DFT results

MgAl2S4 (space group R-3m) was studied in ensemble Monte Carlo (on r²SCAN's valleys corrected by HSE06), where its electron drift velocity vd at E = 100 kV/cm equals 0.61 10⁷ cm/s.